Simulation summary

With DFT-r2SCAN, we obtain for Ba2ScO3F (I4mm) an elastic constant (C11) of 171 GPa, an elastic constant (C12) of 63.8 GPa, an elastic constant (C13) of 60.3 GPa, an elastic constant (C33) of 145 GPa, an elastic constant (C44) of 35.0 GPa and an elastic constant (C66) of 67.1 GPa.
Calculations on AcMg6In2 (P4/mmm) with DFT-r2SCAN yield an electrons per atom (filled shells, Ac 6d) of 2.4, a band centre from the Fermi level (filled shells, Ac 6d) of -1.97 eV, an electrons per atom (filled shells, Ac 5f) of 0.4, a band centre from the Fermi level (filled shells, Ac 5f) of -2.25 eV, an electrons per atom (filled shells, In 5s) of 1.3 and a band centre from the Fermi level (filled shells, In 5s) of -5.80 eV.
Calculations on NiIr5 (Pmmn) with DFT-r2SCAN yield a formation energy of 0.03 eV per atom.
Calculations on CoZr4N5 (No. 87) with DFT-PBEsol (remark: not the ground state) yield a computed band gap of 0.00 eV.
Experiment gives Cr3Si (Pm-3n) a band gap of 0 eV (A15, metallic, no gap). Calculations on Cr3Si (Pm-3n) with r2SCANh yield a computed band gap of 0.00 eV.
With DFT-r2SCAN, we obtain for Ba2NiPtN (P4/mmm) a resistivity times mean free path along worst axis of 73.8 ×10⁻¹⁶ Ω m².
With r2SCAN+U, we obtain for BaFe6O10 (F23) a magnetisation with spins free to turn of 0.00 T and a net moment per magnetic atom with spins free to turn of 0.00 μB.
With DFT-r2SCAN, we obtain for ZrTi2S (No. 62) a colour CIELAB (L*) of 79, a colour CIELAB (a*) of 1, a colour CIELAB (b*) of 0.00 and a colour CIELAB (C*) of 1.
With DFT-r2SCAN, we obtain for Ti2Rh5Ga (No. 55) a permittivity at 633 nm (ε1) of 19 and a permittivity at 633 nm (ε2) of 36.
With DFT-PBEsol, we obtain for Mg3Gd (No. 225) (remark: not the ground state) a magnetic moment of 1.80 μB per atom.
Calculations on Ca2CrNbO6 (No. 14) with r2SCAN+DMFT at 600 K, paramagnetic yield a largest instantaneous local moment along one axis by DMFT of 3.02 μB, a paramagnet's largest lasting local moment along one axis by DMFT of 2.88 μB and a gap of the paramagnet by DMFT of 2.84 eV.
Calculations on HoErNCl3 (No. 12) with r2SCAN+rVV10 yield an electron effective mass of 1.40 electron masses.
With DFT-r2SCAN, we obtain for YTiRuO6 (No. 31) (remark: without LO-TO splitting) a highest zone-center phonon of 811 cm⁻¹.
Calculations on W2NiB2 (No. 71) with DFT-r2SCAN yield a plasma energy (a) of 3.5 eV, a plasma energy (b) of 3.6 eV and a plasma energy (c) of 3.4 eV.
Calculations on Ni2FeGe (P4/mmm) with DFT-r2SCAN yield an interband ε2 (3 eV) of 14 and an interband ε2 (5 eV) of 8.7.
With r2SCAN+U, we obtain for MnGa4O8 (C2/m) an elastic constant (C46) of -10.1 GPa.
With DFT-r2SCAN, we obtain for spinel MgIn2O4 (remark: without LO-TO splitting) a highest zone-center phonon of 596 cm⁻¹.
With DFT-PBEsol, we obtain for GaAlBN3 (No. 44) a lowest optical phonon at the zone centre (negative if imaginary) of 202.6 cm⁻¹, a mean electronic relative permittivity of 5.193, a mean lattice thermal conductivity at 300 K of 43.82 W/(m K), a mean lattice thermal conductivity at 300 K with a single isotope of each element of 45.32 W/(m K) and a long-wavelength refractive index (mean over directions) of 2.279.
Calculations on YPSe2S2 (No. 2) (at 300 K) with r2SCAN+rVV10 yield a cubic forces at classical thermal displacements percent of harmonic of 17, a four phonon percent of heat carrying phonons scattering of 7 and a tunnelling percent of conductivity of 5.
Calculations on Rh2B (Pnma) with DFT-HSE06 yield a density of states within about 0.4 eV of the Fermi level of 0.513 states/eV per atom.
Calculations on TaNbVMo (F-43m) with DFT-r2SCAN yield a formation energy of -0.08 eV per atom.
With PET-OMat-S (machine-learned potential), we obtain for Mg2Hg2S3Se (R-3m) an elastic constant C11 of 102.9 GPa, an elastic constant C12 of 47.78 GPa, an elastic constant C13 of 48.03 GPa, an elastic constant C33 of 108.8 GPa and an elastic constant C44 of -29.69 GPa.
Calculations on a neutral titanium vacancy (V_Ti) in ScTi3 (No. 194) (24-atom cell, Ti-rich) with PET-MAD-S 1.6 (machine-learned potential) yield a formation energy of 1.64 eV.
With LAK, we obtain for MgS (No. 36) a hole mass (harmonic mean over directions) of 0.828 m_e.
With DFT-r2SCAN, we obtain for NaLa(SO4)2 (No. 2) a bulk over shear modulus of 2.16, a longitudinal sound speed of 5.29 km/s, a transverse sound speed of 2.83 km/s, a mean sound speed of 3.16 km/s, a Debye temperature of 405 K and a minimum lattice thermal conductivity of 1.1 W/(m K).
With DFT-r2SCAN, we obtain for Tl3Al2(PO4)3 (No. 62) a volume of 14.2 Å³ per atom.
Calculations on Sr on Ag's site in AgCu3O2 (R-3m) (in the growth that favours it most) with r2SCAN with HSE06 band edges (remark: further charges may be stable) yield a formation energy with Fermi level at valence band top (charge +1) of 0.50 eV and a formation energy with Fermi level at valence band top (charge 0) of 2.28 eV.
With r2SCAN with HSE06 band edges, we obtain for F on O's site in LaZnPO (P4/nmm) (in the growth that favours it most) (remark: further charges may be stable) a formation energy with Fermi level at valence band top (charge +1) of -1.25 eV and a formation energy with Fermi level at valence band top (charge 0) of 0.17 eV.
With RPA, on RPBE's structures, we obtain for the (101) face of CuAu-type NbIr (sites: 2) an adsorption energy of CO in the RPA of -1.60 eV.
Calculations on U2Ni3CuSi4 (P-4m2) with DFT-r2SCAN yield a mean Bader basin volume (U) of 19.5 Å³, a mean Bader basin volume (Ni) of 13.8 Å³, a mean Bader basin volume (Cu) of 13.2 Å³ and a mean Bader basin volume (Si) of 14.2 Å³.
With DFT-HSE06, we obtain for ScLaSe3 (No. 11) (remark: without LO-TO splitting) a highest zone-center phonon of 310 cm⁻¹.
Calculations on Ga7AlAs8 (No. 216) with DFT-HSE06 yield a density of 5.05 g/cm³ and an energy above competing phases of 1 meV/atom.